Computed values

With r2SCAN+U, we obtain for Cu2Fe3P6TeO24 (P1) a unit cell volume of 453.6 Å³ and a number of formula units Z of 1.
With PET-OMat-S (machine-learned potential), we obtain for SiS₂ (No. 140) a unit cell volume of 217.6 Å³ and a number of atoms in the cell of 12.
Calculations on InCd₂LiSe₄ (No. 121) with HSE06 hybrid DFT yield a unit cell volume (Z = 2) of 442.8 Å³.
With DFT (PBEsol), we obtain for Pd₄NaP₂ (No. 136) a unit cell volume of 215.9 Å³ and a number of formula units Z of 2.